1. (001) LaZn2Al surface (Cmcm), terminated by Zn over LaAl: r²SCAN Δz of surface Zn (positive away from the slab center) -0.18 Å